Hf2Ge2SbTe [P4mm] by r²SCAN → volume per atom 21 Å³/atom